DFT results

compound	symmetry	case	method	result
Cd31SnSe24S8	Cm	(100) surface	r²SCAN	surface formation energy 0.32 J m-2
hexagonal CeRu3B2	No. 191	-	r²SCAN	unscreened intraband plasma energy 3.91 eV; lowest unscreened intraband plasma energy over electric-field directions 3.22 eV; lowest bulk plasmon energy 12.71 eV; percentage of solar radiation absorbed by an opaque slab 41 %; daylight transmittance of a 10 nm film 18 %; spectral extent of optical hyperbolicity 0.00 eV